DFT results

compound & space group & system & theory & remark & result \\
\hline
anatase (TiO$_2$) & - & P$_{\mathrm{i}}$ center & DD-RSH-CAM & - & emission width at 300 K (hole capture at charge +4) 0.79 eV \\
Mg$_2$SrS$_3$ & P$\bar{3}$m1, #164 & Li$_{\mathrm{Mg}}$ center & r2SCAN with HSE06 band edges & further charges may be stable & emission width at 300 K (electron capture at charge 0) 0.50 eV \\
GaZnLa$_3$Se$_7$ & P6$_3$, #173 & v$_{\mathrm{Se}}$ center, on the 6c site with fractional coordinates (0.09, 0.57, 0.73) & r2SCAN+rVV10 with HSE06 band edges & further charges may be stable & emission width at 300 K (electron capture at charge +2) 0.49 eV \\
stannite InZn$_2$CuS$_4$ & - & N$_{\mathrm{S}}$ center & r2SCAN with HSE06 band edges & further charges may be stable & emission width at 300 K (electron capture at charge 0) 0.25 eV \\
argutite (GeO$_2$) & - & N$_{\mathrm{O}}$ center & r2SCAN with HSE06 band edges & - & emission width at 300 K (hole capture at charge -1) 0.67 eV \\
high-pressure clinoenstatite (MgSiO3) & C2/c & Si on Mg's site, site 4e at 0 0.1 0.25 & r2SCAN with HSE06 band edges & further charges may be stable & emission width at 300 K (hole capture at charge 0) 0.89 eV \\
ZnY$_2$S$_4$ & Pnma, #62 & v$_{\mathrm{Zn}}$ center & r2SCAN with HSE06 band edges & - & emission width at 300 K (electron capture at charge -1) 0.44 eV \\
Al$_3$YN$_4$ & Cm, #8 & v$_{\mathrm{Y}}$ center & HSE06 & - & emission width at 300 K (hole capture at charge -1) 0.75 eV \\
GeAsSe & Pnna, #52 & P$_{\mathrm{Se}}$ center & r2SCAN+rVV10 with HSE06 band edges & - & emission width at 300 K (electron capture at charge 0) 0.24 eV \\
Y$_7$LaO$_{12}$ & C2/c, #15 & Mg$_{\mathrm{Y}}$ center, site multiplicity 4, Wyckoff letter b, coordinates 0, 0.5, 0 & r2SCAN with HSE06 band edges & - & emission width at 300 K (electron capture at charge 0) 0.66 eV \\
Li$_3$BS$_3$ & Pnma, #62 & Be$_{\mathrm{B}}$ center & r2SCAN with HSE06 band edges & - & emission width at 300 K (electron capture at charge 0) 0.61 eV \\
VLaO$_4$ & P2$_1$/c, #14 & Cr$_{\mathrm{V}}$ center & r2SCAN with HSE06 band edges & - & emission width at 300 K (hole capture at charge 0) 0.71 eV \\
α-Si3N4 & P31c & H on N's site, site 2a at 0 0 0.29 & r2SCAN with HSE06 band edges & further charges may be stable & emission width at 300 K (hole capture at charge -1) 0.74 eV \\
kotoite-type Mg$_3$B$_2$O$_6$ & - & v$_{\mathrm{Mg}}$ center, 2a (0, 0, 0) & r2SCAN with HSE06 band edges & - & emission width at 300 K (electron capture at charge -1) 0.79 eV \\
Sr$_2$TeF$_2$ & I4/mmm, #139 & F$_{\mathrm{Te}}$ center & r2SCAN with HSE06 band edges & - & emission width at 300 K (hole capture at charge 0) 0.48 eV \\
WSc$_6$O$_{12}$ & R$\bar{3}$, #148 & O$_{\mathrm{i}}$ center & r2SCAN with HSE06 band edges & - & emission width at 300 K (electron capture at charge +1) 0.64 eV \\